Computed values

- Y-Cu-Ga compound YCu2Ga (P6_3/mmc, No. 194): r2SCAN bare intraband plasma frequency ħω_p 5.05 eV, lowest principal unscreened plasma frequency 3.55 eV, lowest plasmon energy ħω_pl 1.77 eV, width of the transparency window above the plasmon 0.00 eV, solar absorptance of an opaque sample 40 %, visible transmittance T_vis at a film thickness of 10 nm 32 %